Computed values

Calculations on vanadium tungsten boride (VW3B4) (Pmm2) with r2SCAN yield a mean Bader basin volume (V) of 8.6 Å³, a mean Bader basin volume (W) of 13.0 Å³ and a mean Bader basin volume (B) of 8.2 Å³.

Calculations on CuIn5S8 (F-43m) with r2SCAN yield a mean Bader basin volume (Cu) of 15.4 Å³, a mean Bader basin volume (In) of 15.9 Å³ and a mean Bader basin volume (S) of 26.8 Å³.

Calculations on Zr2RuIn intermetallic (P2/m) with r2SCAN yield a mean Bader basin volume (Zr) of 15.6 Å³, a mean Bader basin volume (Ru) of 22.1 Å³ and a mean Bader basin volume (In) of 26.5 Å³.

Calculations on SrRu2AsP (I4mm) with r2SCAN yield a mean Bader basin volume (Sr) of 18.7 Å³, a mean Bader basin volume (Ru) of 17.9 Å³, a mean Bader basin volume (As) of 21.8 Å³ and a mean Bader basin volume (P) of 19.3 Å³.

Calculations on palladium aluminum boride (Pd6Al2B) (Fm-3m) with r2SCAN yield a mean Bader basin volume (Pd) of 17.2 Å³, a mean Bader basin volume (Al) of 9.0 Å³ and a mean Bader basin volume (B) of 5.2 Å³.

With r²SCAN+rVV10, we obtain for PdS6Br2 (P-1) a mean Bader basin volume (Pd) of 18.0 Å³, a mean Bader basin volume (S) of 21.9 Å³ and a mean Bader basin volume (Br) of 31.8 Å³.

With r2SCAN, we obtain for CrNi5 intermetallic (Cmmm) a mean Bader basin volume (Cr) of 9.6 Å³.

Calculations on Ti4ZnIn3 (P4/mmm) with r2SCAN yield a mean Bader basin volume (Ti) of 13.5 Å³, a mean Bader basin volume (Zn) of 19.7 Å³ and a mean Bader basin volume (In) of 23.9 Å³.

Calculations on Y4Ru3Cu intermetallic (P4/mmm) with r2SCAN yield a mean Bader basin volume (Y) of 14.8 Å³, a mean Bader basin volume (Ru) of 26.0 Å³ and a mean Bader basin volume (Cu) of 20.8 Å³.

Calculations on MgSb2F12 (C2) with r²SCAN+rVV10 yield a mean Bader basin volume (Mg) of 4.6 Å³, a mean Bader basin volume (Sb) of 8.2 Å³ and a mean Bader basin volume (F) of 14.0 Å³.

Calculations on Ti3MoPd intermetallic (Cmcm) with r2SCAN yield a mean Bader basin volume (Ti) of 11.9 Å³, a mean Bader basin volume (Mo) of 21.3 Å³ and a mean Bader basin volume (Pd) of 21.4 Å³.

With r2SCAN, we obtain for Mn2IrGa intermetallic (P4/mmm) a mean Bader basin volume (Mn) of 11.3 Å³, a mean Bader basin volume (Ir) of 20.6 Å³ and a mean Bader basin volume (Ga) of 12.9 Å³.